Q: What does r²SCAN+rVV10 give for AlGe14VO32 in #65?
A: The unit cell volume (Z = 2) is 888.0 Å³.

Q: What does MACE-MPA-0 (machine-learned potential) give for TaCr3Si4 in #146?
A: The conventional cell volume (hexagonal axes) is 323.8 Å³ and the number of formula units Z is 3.

Task: estimate the PET-OMat-S (machine-learned potential) result for Rh4NiCu in #156.
Answer: conventional cell volume 80.28 Å³ and number of atoms in the cell 6

Q: What does PBE+D3(BJ) give for SbB7N8 in #8?
A: The volume of the conventional unit cell (Z = 2) is 363.9 Å³.

Task: estimate the PBEsol result for ferrous dititanate (FeTi2O5) in #63.
Answer: unit cell volume (32 atoms) 361.7 Å³ and volume per atom 11.30 Å³

Q: What does PBE give for TiRuSi in #62?
A: The unit cell volume (Z = 4) is 174.9 Å³ and the volume per atom is 14.57 Å³.

Task: estimate the rev-vdW-DF2 result for tantalum disilicide (TaSi2) in #63.
Answer: volume of the conventional unit cell (Z = 4) 182.4 Å³

Task: estimate the WC result for In5GaPSb5 in #8.
Answer: unit cell volume 777.9 Å³, number of formula units Z 2 and volume per atom 32.41 Å³

Q: What does r2SCAN give for Mg2AsN3 in #64?
A: The unit-cell volume is 542.2 Å³ and the number of atoms in the cell is 48.

Q: What does SevenNet-0 (machine-learned potential) give for SrCaSn2O6 in P4/mmm?
A: The volume of the unit cell is 136.7 Å³ and the number of atoms in the cell is 10.

Task: estimate the r2SCAN result for Sr2CaMoO6 in #225.
Answer: unit cell volume 564.7 Å³ and number of atoms in the cell 40

Q: What does BEEF-vdW give for MgHg4S2Se3 in R3m?
A: The cell volume V (hexagonal axes) is 876.6 Å³, the number of atoms in the cell is 30 and the volume per atom is 29.22 Å³.